{"compound": "rutile NbO2", "space_group": "P4_2/mnm", "method": "DFT-r2SCAN", "net magnetic moment [μB/formula unit]": 0.00}
{"compound": "MnO3Sn", "space_group": "R3c", "method": "DFT-r2SCAN", "net moment m per formula unit [μ_B]": 0.00}
{"compound": "Au2BaMg2", "space_group": "I4/mmm", "method": "DFT-r2SCAN", "magnetic moment [μB per formula unit]": 0.00}
{"compound": "CaCuGe", "space_group": "P6_3/mmc", "method": "DFT-r2SCAN", "net magnetic moment [μB per formula unit]": 0.3}
{"compound": "Nb3Pb2Ti3", "space_group": "R32", "method": "DFT-HSE06", "remark": "another spin order may be lower", "magnetic moment [μB/formula unit]": 3.43}
{"compound": "Ca2SeY", "space_group": "P4/nmm", "method": "DFT-r2SCAN", "net magnetic moment [μB per formula unit]": 0.00}
{"compound": "Al2Ge2Nd", "space_group": "P-3m1", "method": "vdW-DF-cx", "remark": "4f moments left out", "total spin moment per formula unit [μB]": 0.00}
{"compound": "Ge2Mn2Tb", "space_group": "I4/mmm", "method": "DFT-PBE", "remark": "4f moments left out", "magnetic moment [μB per formula unit]": 0.00}
{"compound": "NZP-type BaO24P6Zr4", "method": "DFT-r2SCAN", "total magnetic moment per formula unit [μB]": 0.00}
{"compound": "Tl2HgCd3Te5", "space_group": "Cm", "method": "r2SCAN+rVV10", "total spin moment per formula unit [μB]": 0.00}
{"compound": "C14H20MnN2S10", "space_group": "P-1", "method": "optB88-vdW", "remark": "another spin order may be lower", "total magnetic moment [μB per formula unit]": 5.00}
{"compound": "Cu2FeSiSe4", "space_group": "Fmm2", "method": "DFT-HSE06", "M_tot [μB per formula unit]": 0.00}